DFT results

YScCu2O4 (P-3m1) / DFT (PBEsol) / volume of the unit cell: 110.6 Å³ / number of formula units Z: 1 / volume per atom: 13.83 Å³